Calculated properties

Calculations on Cl2FNp (space group Cm) with r2SCAN+rVV10 yield a magnetic moment per atom of 1.0 μB per atom.
Calculations on IrMgO6Sr2 (space group Fm-3m) with r²SCAN yield a magnetic moment per atom of 0.0 μB per atom.
Calculations on Eu2O2S2VZn (space group P3m1) with r²SCAN yield a magnetic moment per atom of 0.0 μB per atom.
With r2SCAN+rVV10, we obtain for SbTe5 (space group P2/m) a magnetic moment per atom of 0.0 μB per atom.
With r2SCAN+rVV10, we obtain for Ga3S4 (space group R-3m) a magnetic moment per atom of 0.0 μB per atom.
Calculations on NiRuSb4 (space group P2/m) with r²SCAN yield a magnetic moment per atom of 0.0 μB per atom.
With r2SCAN+rVV10, we obtain for Ag2Cl6Pu (space group P2_1/c) a magnetic moment per atom of 0.4 μB per atom.
Calculations on Al2Co3Pt (space group Cm) with GGA-PBEsol yield a magnetic moment per atom of 0.4 μB per atom.
Calculations on Au2Ba8Ni (space group C2/m) with r²SCAN yield a magnetic moment per atom of 0.0 μB per atom.
Calculations on C2InTi2 (space group I4/mmm) with r²SCAN yield a magnetic moment per atom of 0.0 μB per atom.
Calculations on AlCrN4Zn3 (space group P2_1/c) with r²SCAN yield a magnetic moment per atom of 0.0 μB per atom.
Calculations on CsFeO2 (space group P2_1/c) with r2SCAN+U yield a magnetic moment per atom of 0.0 μB per atom.
Calculations on MgFe3Cu2Al4 (space group P4/mmm) with r2SCAN+rVV10 yield a magnetic moment per atom of 0.0 μB per atom.
With r2SCAN+rVV10, we obtain for KCeZnSe3 (space group Cmcm) a magnetic moment per atom of 0.0 μB per atom.
With r²SCAN, we obtain for Al6Fe6Y (space group Immm) a magnetic moment per atom of 0.9 μB per atom.
With r²SCAN, we obtain for barium tritelluride (space group P-42_1m) a magnetic moment per atom of 0.0 μB per atom.
Calculations on Au2Pd9V (space group P4/mmm) with r²SCAN yield a magnetic moment per atom of 0.0 μB per atom.
With r²SCAN, we obtain for CaNi10Sc (space group Pmmm) a magnetic moment per atom of 0.4 μB per atom.
Calculations on Fe5Si (space group C2/m) with r²SCAN yield a magnetic moment per atom of 2.1 μB per atom.
Calculations on Ge2La5Rh (space group Pbam) with r²SCAN yield a magnetic moment per atom of 0.1 μB per atom.
Calculations on WFe2 (space group Fd-3m) with r²SCAN yield a magnetic moment per atom of 1.7 μB per atom.
Calculations on Bi4Sc5Te (space group I4/m) with rev-vdW-DF2 yield a magnetic moment per atom of 0.0 μB per atom.
With r²SCAN, we obtain for Ba6Ga2Bi (space group Immm) a magnetic moment per atom of 0.0 μB per atom.
Calculations on Ba2CdFe (space group R3m) with r²SCAN yield a magnetic moment per atom of 0.0 μB per atom.